Calculated properties

Task: estimate the DFT (PBEsol) result for CaSnCd2O4 (space group Aem2).
Answer: unit cell volume (32 atoms) 448.5 Å³ and volume per atom 14.01 Å³

Task: estimate the r²SCAN+SOC result for HfTi5N6 (space group P4/mmm).
Answer: cell volume V 119.1 Å³, number of formula units Z 1 and volume per atom 9.922 Å³

Task: estimate the DFT (PBEsol) result for LaIrSn3 (space group I4mm).
Answer: unit cell volume 246.8 Å³, number of atoms in the cell 10 and volume per atom 24.68 Å³

Q: What does HSE06 hybrid DFT give for BeGeAsP (space group Cc)?
A: The volume of the unit cell (Z = 4) is 296.2 Å³ and the volume per atom is 18.51 Å³.

Task: estimate the r2SCAN meta-GGA result for PbGe4SSe4 (space group R3m).
Answer: cell volume V (hexagonal axes, Z = 3) 728.3 Å³

Task: estimate the r²SCAN+rVV10 result for LiPu2Br6 (space group P-31m).
Answer: unit cell volume (9 atoms) 288.5 Å³ and volume per atom 32.06 Å³

Q: What does HSE06 hybrid DFT give for NaCd4P3 (space group R-3m)?
A: The unit cell volume (hexagonal axes) is 551.5 Å³ and the number of atoms in the cell is 24.

Task: estimate the MACE-MPA-0 (machine-learned potential) result for Gd3ScS (space group Pm-3m).
Answer: volume of the conventional unit cell (5 atoms) 151.0 Å³ and volume per atom 30.20 Å³

Q: What does r²SCAN+rVV10 give for C22H23ClN2O3 (space group P1)?
A: The volume of the conventional unit cell is 446.8 Å³, the number of atoms in the cell is 51 and the volume per atom is 8.760 Å³.

Q: What does WC give for GaScN2 (space group P-4m2)?
A: The volume of the conventional unit cell is 51.84 Å³, the number of atoms in the cell is 4 and the volume per atom is 12.96 Å³.

Task: estimate the r2SCAN meta-GGA result for Cu2ZnAl3PS5 (space group P-4).
Answer: unit cell volume (Z = 4) 906.7 Å³

Q: What does r2SCAN meta-GGA give for CsZr2(AsO4)3 (space group R-3c)?
A: The cell volume (hexagonal axes, Z = 6) is 1782 Å³.